| Crystal | Symmetry | Case | Theory | Result | measured |
|---|---|---|---|---|---|
| Ni9Ga2Sn | P4/mmm | - | r²SCAN | convex hull distance ΔE_hull 9 meV atom⁻¹; cohesive energy of the solid 4.46 eV/atom; density of states at the Fermi level 0.59 per eV per atom; unrenormalized Sommerfeld coefficient γ0 16.7 mJ/(mol K²); density 9.40 g/cm^3; spin-orbit-corrected formation energy per atom -0.221 eV/atom | - |
| CuAl | Pnma, No. 62 | - | r²SCAN | constant-volume heat capacity at 50 K 9.6 J/(mol K); constant-volume heat capacity at 100 K 25.8 J/(mol K); constant-volume heat capacity at 200 K 40.8 J/(mol K); constant-volume heat capacity at 298 K 45.4 J/(mol K); constant-volume heat capacity at 600 K 48.8 J/(mol K); constant-volume heat capacity at 1000 K 49.4 J/(mol K) | CuAl (C2/m): heat capacity = 48.2 J/(mol K) (298 K) |
| CoZn6Pd | P4/mmm | at 20 GPa | PBEsol+DMFT | Sommerfeld parameter γ 10.256 mJ/(mol K²) | - |
| SrCoGe3 | I4mm | - | r²SCAN | convex hull distance ΔE_hull 36 meV atom⁻¹; cohesive energy of the solid 3.98 eV/atom; density of states at the Fermi level 0.38 per eV per atom; unrenormalized Sommerfeld coefficient γ0 4.50 mJ/(mol K²); density 6.45 g/cm^3 | - |